Simulation summary

Q: What does r²SCAN give for the (01-12) surface plane of Hf3MoC4 (R-3m) (terminated by half a plane of C over half a plane of Hf, half a plane of C and HfMo)?
A: The electron work function is 4.36 eV.

Task: estimate the r²SCAN result for the (110) surface plane of Cu7Ge (Fm-3m) (terminated by 4 Cu over Cu3Ge).
Answer: electron work function 4.31 eV

Q: What does HSE06 give for the (11-20) surface plane of Gd2CCl (R-3m) (film thickness 7.3 Å)?
A: The electron work function is 2.48 eV.

Task: estimate the r²SCAN result for the (010) surface plane of W2MoB6 (Cmcm).
Answer: electron work function 4.37 eV

Q: What does r²SCAN+SOC give for the (100) surface plane of BaNiGe (Pnma) (film thickness 11.7 Å)?
A: The electron work function is 2.68 eV.

Task: estimate the r²SCAN result for the (001) surface plane of NbV2S (Cmcm) (terminated by V over V).
Answer: electron work function 4.03 eV

Task: estimate the HSE06 result for the (11-20) surface plane of LaPt4CuGa2 (R-3m) (film thickness 4.2 Å).
Answer: electron work function 4.54 eV

Q: What does r²SCAN give for the (10-11) surface plane of La7Pd3 (P63mc) (terminated by Pd over 3 La and 2 La)?
A: The electron work function is 2.88 eV.

Q: What does r²SCAN give for the (021) surface plane of KV4O10 (Cmcm) (terminated by O over V)?
A: The electron work function is 7.07 eV.

Q: What does r²SCAN+rVV10 give for the (210) surface of CaHgSn (Pnma)?
A: The electron work function is 3.76 eV.

Q: What does r²SCAN give for the (11-20) surface of Zr3O (R-3c)?
A: The electron work function is 3.63 eV.

Q: What does r²SCAN give for the (100) surface plane of Sc4CP2 (Pbam) (film thickness 12.9 Å)?
A: The electron work function is 3.68 eV.

Q: What does r²SCAN give for the (0001) surface plane of Ni2AuSn4 (R-3m) (terminated by Sn over Ni)?
A: The electron work function is 4.09 eV.

Task: estimate the r²SCAN result for the (100) surface plane of SrPtIn2 (Cmcm) (terminated by SrPtIn2 over SrPtIn2).
Answer: electron work function 3.62 eV

Q: What does PBEsol give for a thin film exposing the (110) face of Zr5In3 (film thickness ca. 8 Å, Miller indices {101} in the underlying tetragonal lattice, Al substitution at the outermost In positions)?
A: The electron work function is 4.12 eV.

Q: What does r²SCAN give for the (10-10) surface plane of LiSmGe (P-62m) (terminated by Li over Ge)?
A: The electron work function is 3.13 eV.